Computed values

formula; space group; functional; result
ordered Hf₀.₅Zr₀.₅O₂; P2₁, No. 4; DFT-r2SCAN; conventional cell volume (12 atoms) 140.0 Å³
VCdI₄; C2/m, No. 12; vdW-DF-C09; "conventional cell volume 397.5 Å³; number of atoms in the cell 12"
thortveitite-type Cd₂As₂O₇; -; MACE-MPA-0 (machine-learned potential); "conventional cell volume (Z = 2) 319.7 Å³; volume per atom 14.53 Å³"
B2 LaZn; -; DFT (LDA); conventional cell volume (2 atoms) 49.54 Å³
Cu₄MgCd₃Bi₄; P4̄3m, No. 215; DFT-PBEsol; "conventional cell volume 262.3 Å³; number of formula units Z 1"
Sb₅BP₆; C2/m, No. 12; DFT-PBEsol; "conventional cell volume (24 atoms) 503.3 Å³; volume per atom 20.97 Å³"
ReGa; P2₁3, No. 198; DFT-r2SCAN; "conventional cell volume 116.7 Å³; number of formula units Z 4"
In3GaN4; R-3m; PET-OMat-S (machine-learned potential); "conventional cell volume (hexagonal axes) 293.7 Å³; number of atoms in the cell 24"
FeMoO₃; R3c, No. 161; r2SCAN+U; conventional cell volume (hexagonal axes, 30 atoms) 333.9 Å³
Ac₂MgGeO₆; Fm3̄m, No. 225; DFT-r2SCAN; "conventional cell volume 488.8 Å³; number of formula units Z 4"
orthorhombic CuTe; -; HSE06+D3(BJ); "conventional cell volume 81.57 Å³; number of formula units Z 2"
Nb₄W₂Si₃Ge; Amm2, No. 38; PET-MAD-S 1.6 (machine-learned potential); "conventional cell volume 308.2 Å³; number of formula units Z 2; volume per atom 15.41 Å³"